DFT results

Formula  Space group  Case  Theory  Remark  Result
PdLiNaF6  P42nm  -  r²SCAN  -  conduction-band effective mass 4.10 m₀
amorphous Si3N4  -  In on Si's site, mean over sites  HSE06  this method missed its lab check in oxides; a learned potential made the glass; only 2 of 6 sites gave a value  ε_vert(0→-1) − E_VBM 2.33 eV; vertical trap depth below the conduction band edge for q = 0 → -1 1.82 eV; ε_vert(-2→-1) − E_VBM 1.78 eV; vertical trap depth below the conduction band edge for q = -2 → -1 2.38 eV; ε_vert(-2→-3) − E_VBM 4.27 eV; vertical trap depth below the conduction band edge for q = -2 → -3 -0.11 eV
Mn3SrGe2  P63/mmc  -  r²SCAN  -  small-sphere absorption in water over the 400–700 nm range 16 μm²/μm³; small-sphere absorption in water over the 700–1350 nm range 8.0 μm²/μm³
BaSbO2Cl  Cmcm  (130) surface  r²SCAN  -  surface energy per unit area 0.35 J/m^2
Mn3WP6O24  R3  -  r2SCAN+U  -  C15 3.2 GPa
Mo2Zn3O9  P21/m  Zn self-interstitial  r2SCAN with HSE06 band edges  further charges may be stable  spectral width of the emission at room temperature (h⁺ capture, initial q = +1) 0.53 eV
AuNbZrHf  P4mm  -  r²SCAN  metallic, and in good metals electrons carry most of the heat  bulk-to-shear modulus ratio 3.79; P-wave velocity V_P 3.98 km s⁻¹; transverse elastic wave velocity v_t 1.76 km s⁻¹; mean sound velocity v_m 1.99 km s⁻¹; Debye temperature T_D 219 K; lower limit of lattice thermal conductivity 0.57 W/m·K
orthorhombic ilvaite (CaFe3Si2O9H)  -  -  r2SCAN+U  -  H–O nearest-neighbor distance 0.98 Å; Si–O nearest-neighbor distance 1.60 Å; Fe–O nearest-neighbor distance 1.96 Å; Ca–O nearest-neighbor distance 2.30 Å
calcium plumbate  Pbam  -  r²SCAN  -  incompressibility 118 GPa
calcium selenogallate  Fddd  La atom occupying a Ca lattice site, Wyckoff 8a (0.12, 0.12, 0.12), at the chemical potential limit that most favors the defect  r2SCAN with HSE06 band edges  further charges may be stable  formation energy at the VBM for charge state +1 -1.50 eV; formation energy at the VBM for charge state -1 3.79 eV
Bi4Te3Se3  Cm  -  r2SCAN+SOC  The undoped crystal's own electrons and holes change the coefficient by 10 μV/K or more up to 10¹⁸ per cm³ at 300 K, up to 10¹⁹ at 600 K and up to 10²⁰ at 900 K, and the second set's often at heavier doping and lower temperature too. Those values, of which some even have their sign reversed, hang on the gap, and on giving electrons and holes the same relaxation time. r2SCAN usually makes a gap too narrow. HSE06 gives these bands a gap of 0.21 eV  300 K intrinsic carrier concentration 3.1e+17 per cm³; 600 K intrinsic carrier concentration 6.3e+18 per cm³; 900 K intrinsic carrier concentration 2.3e+19 per cm³
MoW3S8  P-6m2  n-type carriers  HSE06+SOC  -  300 K Seebeck coefficient when doped to 1e+18 carriers per cubic centimeter -471 uV/K; 300 K Seebeck coefficient when doped to 1e+19 carriers per cubic centimeter -275 uV/K; 300 K Seebeck coefficient when doped to 1e+20 carriers per cubic centimeter -102 uV/K; 300 K Seebeck coefficient when doped to 1e+21 carriers per cubic centimeter -51 uV/K
Ir2BaBAs  I4mm  -  PBEsol  -  enthalpy of formation -0.57 eV per atom
Ti3Si  Cmcm  -  PBEsol+DMFT  -  largest screened d-shell local moment in the paramagnetic phase 0.256 Bohr magnetons; largest unscreened (instantaneous) d-shell local moment 1.667 Bohr magnetons; quasiparticle mass renormalization 1.232
garnet-type Al2Co3Si3O12  -  -  r2SCAN+D3  D3 may have made this false  spin moment of cobalt 2.63 Bohr magnetons
GaAg3La  Cm  -  r²SCAN  -  G 14.8 GPa; modulus of elasticity 41.4 GPa; Poisson's ratio σ 0.40; mass density 8.19 g/cm^3; hydrostatic bulk modulus 64.4 GPa; universal elastic anisotropy index 7.2
Zr3Sc5N8  R-3m  -  phonons alone in r2SCAN, at 300 K  -  electron MFP at room temperature from r²SCAN 11.3 nm
MnCuSe2  P-4m2  -  HSE06  -  computed bandgap energy 0.00 eV
In2Cu3Ca  Cmcm  -  r²SCAN  -  small-sphere absorption in water over the 400–700 nm range 20 μm²/μm³; small-sphere absorption in water over the 700–1350 nm range 4.2 μm²/μm³
Ag4Zn5Ga2  C2/m  -  r²SCAN  -  R(450 nm) 79 %; R(550 nm) 80 %; R(633 nm) 81 %; R(650 nm) 80 %
CsO3  P21/c  -  r²SCAN  -  C46 -0.1 GPa
La5Li5Si4N12  P-4b2  -  r²SCAN  -  computed logarithmic volume derivative of the minimum direct bandgap 0.01 eV; hydrostatic bulk modulus 138 GPa
Ru2BiBa3O9  P-3m1  -  r²SCAN  -  net magnetization 0.00 Bohr magnetons per atom
Li6O5AsBr  F-43m  -  r²SCAN  -  mean Bader effective charge Q_B of Li 0.90 e; mean Bader effective charge Q_B of As 2.78 e; mean Bader effective charge Q_B of O -1.45 e; mean Bader effective charge Q_B of Br -0.89 e
cuspidine-type Ga2Gd4O9  -  -  r²SCAN  -  enthalpy of formation -3.19 eV per atom
amorphous Fe68Co19Y13  -  -  r²SCAN  a learned potential made the glass  ρ 7.103 g/cm^3; formation energy per atom 0.081 eV per atom
Zn2RhHf  Pmmn  -  r²SCAN  metallic, and in good metals electrons carry most of the heat  bulk-to-shear modulus ratio 2.61; P-wave velocity V_P 4.48 km s⁻¹; transverse elastic wave velocity v_t 2.26 km s⁻¹; mean sound velocity v_m 2.53 km s⁻¹; Debye temperature T_D 303 K; lower limit of lattice thermal conductivity 0.81 W/m·K
GaCoTlO4  Imma  -  HSE06  -  largest sphere-integrated Co moment magnitude 2.65 Bohr magnetons
K2CsTeCl  Cmcm  -  r2SCAN+rVV10  -  mean Bader effective charge Q_B of Cs 0.83 e; mean Bader effective charge Q_B of K 0.78 e; mean Bader effective charge Q_B of Te -1.51 e; mean Bader effective charge Q_B of Cl -0.87 e
Ca2ZnO3  Immm  (001) surface, 14.5 Å film  r²SCAN  -  surface electron affinity χ 1.14 eV
CuPt6Fe  P4/mmm  -  HSE06  -  computed bandgap energy 0.00 eV
Ru2As3P  Pm  hole carriers  r2SCAN+SOC  The undoped crystal's own electrons and holes change the coefficient by 10 μV/K or more up to 10¹⁸ per cm³ at 600 K and up to 10²⁰ at 900 K, and the second set's often at heavier doping and lower temperature too. Those values hang on the gap, and on giving electrons and holes the same relaxation time. r2SCAN usually makes a gap too narrow. HSE06 gives these bands a gap of 0.84 eV  900 K Seebeck coefficient when doped to 1e+18 carriers per cubic centimeter 53 uV/K; 900 K Seebeck coefficient when doped to 1e+19 carriers per cubic centimeter 214 uV/K; 900 K Seebeck coefficient when doped to 1e+20 carriers per cubic centimeter 331 uV/K; 900 K Seebeck coefficient when doped to 1e+21 carriers per cubic centimeter 185 uV/K